Simulation summary

formula  space group  functional  remark  result  observed
C9H8N2S  P43  r²SCAN+rVV10  -  E_hull 196 meV per atom; cohesive energy 5.05 eV/atom; density 1.48 g/cm3  -
Ca4AsNSe  I4mm  DFT (r2SCAN)  -  E_hull 34 meV per atom; cohesive energy 4.20 eV/atom; density 3.35 g/cm3  -
C16H16N2OS  P-1  r²SCAN+rVV10  -  E_hull 155 meV per atom; cohesive energy 5.00 eV/atom; density 1.39 g/cm3  -
K2TmYO4  P2/m  DFT (r2SCAN)  4f levels left out  E_hull 2 meV per atom; density 5.30 g/cm3  -
Ba2PmBiO6  C2/m  DFT (r2SCAN)  4f levels left out  E_hull 0.0 meV per atom; density 7.27 g/cm3; formation energy E_f calculated with spin–orbit coupling (SOC) -2.567 eV/atom  -
Li2YPuF8  I-4  DFT (r2SCAN)  -  E_hull 26 meV per atom; cohesive energy 5.39 eV/atom; density 5.50 g/cm3; formation energy E_f calculated with spin–orbit coupling (SOC) -3.904 eV/atom  -
Rb3Tb2HoTe6  C2/m  r²SCAN+rVV10  4f levels left out  E_hull 0.0 meV per atom; density 5.68 g/cm3  -
Rb2USe2S2  Immm  r²SCAN+rVV10  -  E_hull 99 meV per atom; cohesive energy 4.11 eV/atom; density 4.78 g/cm3; formation energy E_f calculated with spin–orbit coupling (SOC) -1.384 eV/atom  -
beta-TeO2  -  r²SCAN+rVV10  -  E_hull 7 meV per atom; cohesive energy 3.85 eV/atom; density 5.80 g/cm3; formation energy E_f calculated with spin–orbit coupling (SOC) -1.095 eV/atom  density 5.9 g/cm³ (orthorhombic, 298 K), formation enthalpy -77.1 kcal/mol, or -1.11 eV/atom (tellurite); TeO2 (P41212): cohesive energy 241.8 kcal/mol
Co2(CO3)Cl2  P21/m  r²SCAN+U+rVV10  -  E_hull 163 meV per atom; density 3.57 g/cm3  -
Mn3WO6  R3  r²SCAN+U  -  E_hull 9 meV per atom; density 6.41 g/cm3  -
strontium hexaaluminate (SrAl12O19)  -  DFT (r2SCAN)  -  E_hull 0.0 meV per atom; cohesive energy 6.41 eV/atom; density 4.03 g/cm3  -
Sc2Zr5O13  R3  DFT (r2SCAN)  -  E_hull 38 meV per atom; cohesive energy 7.40 eV/atom; density 5.45 g/cm3  Sc2Zr5O13 (R-3): density 5420 kg/m³
Rb4LiCu3F12  I4/mmm  DFT (r2SCAN)  -  E_hull 0.0 meV per atom; cohesive energy 3.84 eV/atom; density 4.67 g/cm3  -
C6H6N6S  P21/c  r²SCAN+rVV10  -  E_hull 334 meV per atom; cohesive energy 4.70 eV/atom; density 1.65 g/cm3  -
Cd2SiO4  Fddd  DFT (r2SCAN)  -  E_hull 0.0 meV per atom; cohesive energy 4.67 eV/atom; density 6.01 g/cm3  -
C12H18O7  P-1  r²SCAN+rVV10  -  E_hull 182 meV per atom; cohesive energy 4.63 eV/atom; density 1.41 g/cm3  -
BiAm3Sn4O14  R-3m  DFT (r2SCAN)  -  E_hull 6 meV per atom; cohesive energy 5.16 eV/atom; density 9.17 g/cm3; formation energy E_f calculated with spin–orbit coupling (SOC) -2.329 eV/atom  -
C8H8HoNO9  P-1  r²SCAN+rVV10  4f levels left out  E_hull 112 meV per atom; density 2.65 g/cm3  -
Cs3KTh2Se6  C2/m  r²SCAN+rVV10  -  E_hull 14 meV per atom; cohesive energy 4.50 eV/atom; density 5.28 g/cm3; formation energy E_f calculated with spin–orbit coupling (SOC) -1.815 eV/atom  -
Rb2CuF6  I4/mmm  DFT (r2SCAN)  -  E_hull 0.0 meV per atom; cohesive energy 3.40 eV/atom; density 3.86 g/cm3  -
Li4FeTaO6  C2  r²SCAN+U  -  E_hull 18 meV per atom; density 5.40 g/cm3; formation energy E_f calculated with spin–orbit coupling (SOC) -2.487 eV/atom  -
Tl3OsF8  P63mc  DFT (r2SCAN)  -  E_hull 40 meV per atom; cohesive energy 3.77 eV/atom; density 7.41 g/cm3; formation energy E_f calculated with spin–orbit coupling (SOC) -1.945 eV/atom  -
NaAl(CN2)2  Pbcn  DFT (r2SCAN)  -  E_hull 0.0 meV per atom; cohesive energy 5.50 eV/atom; density 2.48 g/cm3  -